Compound & Space group & Case & Functional & Remark & Defect formation enthalpy ΔH_f [eV] \\
\hline
Ge1 Nb1 Ru1 & No. 187 & neutral Ru_Nb defect, 36-atom cell, chemical potentials of the pure elements & PBEsol & doubtful & 1.0 \\
O23 Rb6 Si10 & No. 38 & neutral V_O defect, Wyckoff position 4c at (0.25, 0, 0.52), O-rich limit & r²SCAN & - & 5.3 \\
S3 Sc2 Zr1 & No. 194 & neutral V_Sc defect, 36-atom cell, chemical potentials of the pure elements & PET-OMat-S (machine-learned potential) & - & 0.8 \\
Ir4 Mg8 Sr1 & No. 139 & neutral B_i defect, 52-atom cell, chemical potentials of the pure elements & HSE06 & doubtful: it includes the strain energy of another functional's geometry & 0.2 \\
FrTl2F7 & Cmmm & neutral F interstitial, 30-atom cell, from the pure elements & r²SCAN & - & 0.7 \\
S4 Si1 Tl4 & No. 9 & neutral V_Si defect, Si-rich limit & r²SCAN+rVV10 & - & 3.9 \\
I3 Y2 & No. 12 & neutral V_I defect (site 3 of 3), 30-atom supercell, I-rich conditions & LDA & doubtful: it includes the strain energy of another functional's geometry & 3.7 \\
Ga1 In6 Se3 Te4 & No. 8 & neutral Se_Te defect (site 2 of 4), 42-atom cell, chemical potentials of the pure elements & r²SCAN & - & -0.3 \\
ditantalum silicide & No. 62 & neutral Si_Ta defect (9-fold site), 24-atom supercell, Si-rich conditions & revTPSS & doubtful: it includes the strain energy of another functional's geometry & 1.5 \\
Cu1 Ga1 Mn4 Se8 & No. 119 & neutral N_i defect, 28-atom cell, chemical potentials of the pure elements & HSE06 & doubtful: it includes the strain energy of another functional's geometry & 3.5 \\
Hf4 Se10 Ti1 & No. 164 & neutral V_Se defect (site 1 of 5), 45-atom cell, chemical potentials of the pure elements & GAM & doubtful: it includes the strain energy of another functional's geometry & 2.6 \\
Nb3 W5 & No. 229 & neutral V_W defect (next to 8 W), 32-atom supercell, Nb-rich conditions & r²SCAN & - & 5.3 \\
mercury tungstate & No. 15 & neutral V_O defect, 8f (0.1, 0.09, 0.03), under oxygen-rich growth conditions & r²SCAN & - & 3.2 \\
MgCd4S5 & I-4 & neutral Cd vacancy, Cd-rich & r²SCAN+rVV10 & - & 4.4 \\
C1 N5 Nb1 Ti5 & No. 156 & neutral C_N defect (site 5 of 5), 48-atom cell, chemical potentials of the pure elements & r²SCAN+D3(BJ) & doubtful: the cells may differ in a second way, such as a distortion that only some of them made, so their differences needn't come from the stated change & 1.6 \\
Ba2 C6 Ca1 N6 O6 & No. 148 & neutral V_N defect, N-rich limit & r²SCAN & - & 2.2 \\
Ge1 Hf2 O8 Sn1 & No. 47 & neutral V_Ge defect, 48-atom cell, chemical potentials of the pure elements & HSE06 & - & 10.3 \\
O3 Sr2 Zn1 & No. 62 & neutral V_Sr defect, Wyckoff position 4c at (0.22, 0.25, 0.95), Sr-rich limit & r²SCAN & - & 8.4 \\
La2 N1 Te1 & No. 66 & neutral N_i defect, 32-atom cell, chemical potentials of the pure elements & PBEsol & - & -2.6 \\
Al4 Co2 Cu1 Ru1 & No. 166 & neutral V_Al defect (next to 4 Co, 3 Cu and 1 Ru), 32-atom cell, chemical potentials of the pure elements & HSE06 & doubtful: it includes the strain energy of another functional's geometry & 2.6 \\
As3 B1 Ga4 Sb2 & No. 160 & neutral B_Ga defect (site 1 of 4), 40-atom cell, chemical potentials of the pure elements & PBEsol & - & 1.7 \\
Ba2 Ga4 Si3 Zn1 & No. 115 & neutral V_Si defect (5-fold site), 30-atom cell, chemical potentials of the pure elements & LDA & doubtful: it includes the strain energy of another functional's geometry & 1.4 \\
Bi2 Ir1 Li1 O6 & No. 146 & neutral V_O defect (next to 1 Ir), 30-atom cell, chemical potentials of the pure elements & HSE06 & doubtful: it includes the strain energy of another functional's geometry & 2.0 \\
MnPd14Ga & P4/mmm & neutral Mn-on-Pd antisite (site 3 of 5), 32-atom cell, from the pure elements & r²SCAN+rVV10 & doubtful: it includes the strain energy of another functional's geometry & -1.3 \\
Nb5 Ru3 & No. 123 & neutral V_Ru defect (site 2 of 2), 32-atom supercell, Ru-rich conditions & r²SCAN & - & 1.7 \\
In7 Ni3 & No. 229 & neutral V_Ni defect, Ni-rich limit & r²SCAN & - & 0.8 \\
Co1 Ga6 Ni2 & No. 164 & neutral He_i defect, 36-atom cell, chemical potentials of the pure elements & PBEsol & doubtful: the cell's symmetry or starting geometry may have kept it from a lower structure & 3.3 \\
HfZrBi & I4mm & neutral Zr-on-Bi antisite, 27-atom cell, from the pure elements & PET-MAD-S 1.6 (machine-learned potential) & - & 1.0 \\
Cr1 Li1 N4 Ti2 & No. 74 & neutral V_N defect, N-rich limit & PBEsol & - & 0.8 \\
Cu1 P1 S3 & No. 136 & neutral V_P defect, P-rich limit & r²SCAN & - & 2.4 \\
Pt1 Rh2 Y1 & No. 12 & neutral V_Y defect (16-fold site), 36-atom cell, chemical potentials of the pure elements & r²SCAN & - & 4.5 \\
beta-Mn-type Mo3Al2C & - & neutral V_Al defect, Al-rich limit & r²SCAN & - & 1.0 \\